According to PET-MAD-S 1.6 (machine-learned potential), tetragonal hafnium oxide has a unit-cell volume (6 atoms) of 66.70 Å³ and a volume per atom of 11.12 Å³.
At the RPBE level, lithium nitrate (R3̄c) shows a unit-cell volume (hexagonal axes) of 331.5 Å³ and a number of formula units Z of 6.
At the r2SCAN level, TcPtO₄ (P2₁/c) shows a unit-cell volume (12 atoms) of 130.4 Å³.
According to HSE06, chromium(II) fluoride (P2₁/c) has a unit-cell volume of 80.28 Å³, a number of formula units Z of 2 and a volume per atom of 13.38 Å³.
According to vdW-DF, TaAgCu₄ (F4̄3m) has a unit-cell volume of 340.2 Å³, a number of formula units Z of 4 and a volume per atom of 14.18 Å³.
According to PBEsol, Sn₅SSe₃Te (R3m) has a unit-cell volume (hexagonal axes) of 799.3 Å³, a number of atoms in the cell of 30 and a volume per atom of 26.64 Å³.
At the PBEsol level, Mn₅CoNi₄ (P4/m) shows a unit-cell volume of 117.4 Å³ and a number of formula units Z of 1.
According to r²SCAN+rVV10, HfTiMnPt (P4mm) has a unit-cell volume (Z = 1) of 61.72 Å³.